GdNbO$_{4}$ (010) deposited on Ge$_{2}$Sb$_{2}$Te$_{5}$ (0001) by r2SCAN+rVV10 with HSE06 band edges (remark: 4f levels left out) => hole barrier from GdNbO$_{4}$ into Ge$_{2}$Sb$_{2}$Te$_{5}$ -3.46 eV, electron barrier from Ge$_{2}$Sb$_{2}$Te$_{5}$ into GdNbO$_{4}$ 1.39 eV
LaRhO$_{3}$ (100) deposited on AgCl (110) by r2SCAN+rVV10 with HSE06 band edges => hole barrier from LaRhO$_{3}$ into AgCl 1.42 eV, electron barrier from AgCl into LaRhO$_{3}$ 1.21 eV